{"formula": "Y3GaTe6", "sg": "Cmc21", "xc": "DFT-r2SCAN", "net magnetic moment per f.u. [μ_B]": 0.00}
{"formula": "Mg2IrIn", "sg": "F-43m", "xc": "DFT-r2SCAN", "total magnetic moment per formula unit [μB]": 0.00}
{"formula": "monoclinic CrFeB8", "sg": "No. 14", "xc": "DFT-PBE", "magnetic moment [μB per formula unit]": 0.00}
{"formula": "NdAgTi2O6", "sg": "R32", "xc": "DFT-r2SCAN", "remark": "4f moments left out", "total spin moment [μB per formula unit]": 0.00}